## BaPb [Cmcm]
r2SCAN results
formation energy: -0.79 eV/atom
lab value: formation enthalpy -36 kcal/mol (298 K)

## TlCu2SnF8 [P-1]
r2SCAN+U results
formation energy: -2.12 eV/atom

## ZnAl3 [Pm-3m]
r2SCAN results
formation energy: 0.04 eV/atom

## NaNb3O8 [Pmmn]
r2SCAN results
formation energy: -2.82 eV/atom

## MgRh4Al3 [Cmmm]
r2SCAN results
formation energy: -1.07 eV/atom

## Ti4Sb3 [I-43d]
r2SCAN results
formation energy: -0.54 eV/atom

## Zr3WN6 [Cmc21]
r2SCAN+rVV10 results
formation energy: -1.48 eV/atom

## Fr2AsOClF4 [I4mm]
PBEsol results
formation energy: -2.11 eV/atom

## Nb2VIn [P4/mmm]
r2SCAN results
formation energy: -0.03 eV/atom

## SrAg2GaSi [I4mm]
HSE06 results
formation energy: -0.28 eV/atom

## Nb2WCo9 [P4/mmm]
r2SCAN results
formation energy: 0.04 eV/atom

## TlMnCl3 [Pnma]
r2SCAN+U+rVV10 results
formation energy: -1.48 eV/atom